{"formula": "Ti4V3Ni5", "sg": "Amm2", "xc": "r2SCAN", "maximum local spin magnetic moment μ_spin within a sphere [Bohr magnetons]": 0.89}
{"formula": "tetragonal Sc2TiZn3", "sg": "P4/mmm, No. 123", "xc": "r2SCAN", "maximum local spin magnetic moment μ_spin within a sphere [Bohr magnetons]": 0.81}
{"formula": "LaY4", "sg": "Cmmm", "xc": "r2SCAN", "maximum local spin magnetic moment μ_spin within a sphere [Bohr magnetons]": 0.21}
{"formula": "tetragonal MgMnIr4Ga2", "sg": "P4/mmm, No. 123", "xc": "r2SCAN", "maximum local spin magnetic moment μ_spin within a sphere [Bohr magnetons]": 3.63}
{"formula": "Rb2MnSiSe4", "sg": "Fddd", "xc": "r2SCAN+rVV10", "maximum local spin magnetic moment μ_spin within a sphere [Bohr magnetons]": 4.19}
{"formula": "Ba3Fe3N5", "sg": "P-1", "xc": "r2SCAN", "maximum local spin magnetic moment μ_spin within a sphere [Bohr magnetons]": 2.75}
{"formula": "tetragonal BaFeZnGa2", "sg": "P4/mmm, No. 123", "xc": "r2SCAN", "maximum local spin magnetic moment μ_spin within a sphere [Bohr magnetons]": 2.06}
{"formula": "monoclinic SrFe2O4", "sg": "P21/m, No. 11", "xc": "r2SCAN+U", "maximum local spin magnetic moment μ_spin within a sphere [Bohr magnetons]": 3.96}
{"formula": "hexagonal GdIrIn", "sg": "P-62m, No. 189", "xc": "r2SCAN", "maximum local spin magnetic moment μ_spin within a sphere [Bohr magnetons]": 7.09}
{"formula": "triclinic Li2AgZnF6", "sg": "P1, No. 1", "xc": "r2SCAN", "maximum local spin magnetic moment μ_spin within a sphere [Bohr magnetons]": 0.57}
{"formula": "monoclinic Pb2CeMnO6", "sg": "C2/m, No. 12", "xc": "r2SCAN+U", "maximum local spin magnetic moment μ_spin within a sphere [Bohr magnetons]": 2.62}
{"formula": "monoclinic HfTi3Bi", "sg": "C2/m, No. 12", "xc": "r2SCAN", "maximum local spin magnetic moment μ_spin within a sphere [Bohr magnetons]": 0.89}
{"formula": "monoclinic Ti4Pd3Au2", "sg": "C2/m, No. 12", "xc": "r2SCAN", "maximum local spin magnetic moment μ_spin within a sphere [Bohr magnetons]": 0.75}
{"formula": "NiTeF6", "sg": "R-3", "xc": "r2SCAN+U", "maximum local spin magnetic moment μ_spin within a sphere [Bohr magnetons]": 1.75}
{"formula": "Tl2PaCl6", "sg": "P21/c", "xc": "r2SCAN+rVV10", "maximum local spin magnetic moment μ_spin within a sphere [Bohr magnetons]": 0.91, "average spin splitting within 1 eV below the valence band maximum [eV]": 0.001, "average spin splitting in the lowest 1 eV of unoccupied states [eV]": 0.005, "relative energy of the lowest-lying non-altermagnetic spin structure (lowest altermagnet taken as zero) [meV per magnetic atom]": 0.0}
{"formula": "monoclinic TlAgMnCl4", "sg": "P21/m, No. 11", "xc": "r2SCAN+U+rVV10", "maximum local spin magnetic moment μ_spin within a sphere [Bohr magnetons]": 4.30}
{"formula": "MnPt5Se", "sg": "P4/mmm", "xc": "r2SCAN", "maximum local spin magnetic moment μ_spin within a sphere [Bohr magnetons]": 4.20}
{"formula": "tetragonal Fr2KMn2F7", "sg": "I4/mmm, No. 139", "xc": "r2SCAN+U", "maximum local spin magnetic moment μ_spin within a sphere [Bohr magnetons]": 4.21}
{"formula": "monoclinic MgCrAs2O7", "sg": "P21/c, No. 14", "xc": "r2SCAN+U", "maximum local spin magnetic moment μ_spin within a sphere [Bohr magnetons]": 3.08, "average spin splitting within 1 eV below the valence band maximum [eV]": 0.002, "average spin splitting in the lowest 1 eV of unoccupied states [eV]": 0.031, "relative energy of the lowest-lying non-altermagnetic spin structure (lowest altermagnet taken as zero) [meV per magnetic atom]": -0.1}
{"formula": "monoclinic K3MnS3", "sg": "P21/c, No. 14", "xc": "r2SCAN+rVV10", "maximum local spin magnetic moment μ_spin within a sphere [Bohr magnetons]": 3.35, "relative energy of the lowest-lying non-altermagnetic spin structure (lowest altermagnet taken as zero) [meV per magnetic atom]": -38}
{"formula": "SrFeSi", "sg": "P4/nmm", "xc": "r2SCAN+rVV10", "maximum local spin magnetic moment μ_spin within a sphere [Bohr magnetons]": 2.44}
{"formula": "trigonal Zn2MnTe3", "sg": "P3m1, No. 156", "xc": "r2SCAN+rVV10", "maximum local spin magnetic moment μ_spin within a sphere [Bohr magnetons]": 4.31}
{"formula": "trigonal MnSbTe", "sg": "P3m1, No. 156", "xc": "r2SCAN+rVV10", "maximum local spin magnetic moment μ_spin within a sphere [Bohr magnetons]": 3.59}
{"formula": "tetragonal Fr2MoF5", "sg": "P4/mmm, No. 123", "xc": "r2SCAN+U", "maximum local spin magnetic moment μ_spin within a sphere [Bohr magnetons]": 1.72}